{"compound": "MgW2MoN6", "space_group": "R3m", "method": "DFT (PBEsol)", "unit-cell volume (hexagonal axes) [Å³]": 283.8, "number of formula units Z": 3}
{"compound": "AgBi3", "space_group": "Imm2", "method": "DFT (r2SCAN)", "cell volume (8 atoms) [Å³]": 237.0}